First-principles data

## intermetallic Ti₅Sn₂ [C2/m, no. 12]
PBEsol results
conventional cell volume: 246.5 Å³
number of formula units Z: 2
volume per atom: 17.61 Å³